Computed values

| Compound | Symmetry | Theory | Volume of the conventional unit cell (hexagonal axes) [Å³] | Number of formula units Z |
|---|---|---|---|---|
| GaAlN2 | R-3m | DFT-PBEsol | 106.2 | 3 |